First-principles data

| crystal | space group | theory | result |
|---|---|---|---|
| Cs1 Gd1 Te4 | P4/nbm, #125 | r²SCAN | cell volume (12 atoms) 458.4 Å³ |
| Ga4 N3 P1 | P4̄3m, #215 | GGA-PBEsol | conventional cell volume (Z = 1) 106.7 Å³ |
| CdZn2S3 | Cc | r2SCANh | unit cell volume (Z = 4) 511.4 Å³ |
| Nb3Au | Pm-3n | vdW-DF-cx | unit cell volume (Z = 2) 139.3 Å³; volume per atom 17.41 Å³ |